{"formula": "MnPbAl2", "sg": "I4/mmm", "xc": "DFT-HSE06", "bulk modulus [GPa]": 52}
{"formula": "MnScPaO6", "sg": "P312", "xc": "r2SCAN+U", "electron mass (in the ab plane) [m_e]": 11}